crystal & symmetry & case & functional & remark & result \\
\hline
Ca2RhGa3 & P63/mmc, hexagonal & - & r²SCAN & - & enthalpy of formation -0.68 eV per atom \\
Na2U2SiO8F2 & I41/amd, tetragonal & - & r²SCAN & - & enthalpy of formation -3.16 eV per atom \\
dinickel phosphide & Fm-3m, cubic & - & LDA & without LO-TO splitting & ω_max(Γ) 382 cm-1 \\
Y3Ga5O12 & Ia-3d & interstitial Ga & r2SCAN with HSE06 band edges & - & no. of unpaired e⁻ (charge +3) 0.00; no. of unpaired e⁻ (charge +2) 1; no. of unpaired e⁻ (charge +1) 0.00 \\
FeAl3 & P42/mnm & (112) surface, no spin & r²SCAN & may be polar & specific surface energy 1.98 J m⁻² \\
Ba4Te3Se & Cmmm, orthorhombic & - & r2SCAN+rVV10 & - & root-mean-square displacement of Ba along one axis at 0 K 0.041 Å; root-mean-square displacement of Te along one axis at 0 K 0.042 Å; root-mean-square displacement of Se along one axis at 0 K 0.049 Å \\
cubic perovskite lanthanum gallate & - & - & r²SCAN & - & average La Bader charge 2.17 e; average Ga Bader charge 2.03 e; average O Bader charge -1.40 e \\
HfTcCoSn & F-43m, cubic & - & r²SCAN & - & imaginary part of the interband dielectric function at 0.5 eV 10; imaginary part of the interband dielectric function at 0.75 eV 9.6; imaginary part of the interband dielectric function at 1 eV 15; imaginary part of the interband dielectric function at 1.25 eV 39; imaginary part of the interband dielectric function at 1.5 eV 34; imaginary part of the interband dielectric function at 2 eV 25 \\
F-43m CuBr(110) on F-43m SiGe(110) & - & - & r2SCAN+rVV10 with HSE06 band edges & - & valence band offset Ev(CuBr) − Ev(SiGe) -0.801 eV; conduction band offset Ec(CuBr) − Ec(SiGe) 0.378 eV \\
CaAgSnTe3 & P21/m, monoclinic & - & r2SCAN+rVV10 & - & electric field gradient (EFG) Vzz at silver nuclei 2.29 ×10²¹ V/m²; Ag-site field-gradient asymmetry parameter 0.61; electric field gradient (EFG) Vzz at calcium nuclei -0.52 ×10²¹ V/m²; Ca-site field-gradient asymmetry parameter 0.93; absolute value of eQV_zz/h at the calcium nucleus 0.514 MHz; highest NQR transition frequency for Ca 0.100 MHz \\
Zr2WMo3 & R-3m & - & r²SCAN & - & density of states at the Fermi level with spin-orbit coupling 0.49 per eV per atom \\
In3S4 & Fd-3m, cubic & spin-orbit: if heavy & r2SCAN with the coupling to phonons & - & γ (r2SCAN, with SOC correction if any) 12.92 mJ/(mol K²) \\